DFT results

ZrTiPd2Cu2In2 [P-4m2, no. 115] by r2SCAN => ΔHf -0.46 eV/atom
Zr3Ge2AsSeS2 [Pmmn] by r2SCAN => ΔHf -1.26 eV/atom